First-principles data

La4O (Pm-3m) / r2SCAN / lattice constant a: 5.199 Å / mass density: 6.756 g cm⁻³ / mean nearest-neighbour (NN) spacing: 2.815 Å / minimum first-shell distance around O: 2.599 Å / distance from O to its farthest first-shell neighbor: 2.599 Å
orthorhombic H2 I1 Rb1 Se1 (No. 51), substitutional Cl impurity at the I site (Cl_I), x_Cl = 12.5% / r2SCAN / lattice constant a: 10.09 Å / b lattice parameter: 5.188 Å / ΔV_atom/V_atom: -1.712 %